Calculated properties

Formula	Symmetry	Functional	Volume [Å³/atom]
Ni8In2P	P4/mmm, No. 123	r²SCAN	12.3
In2GaAlSbAs3	P1, No. 1	PET-OMat-S+D3(BJ) (machine-learned potential)	27.0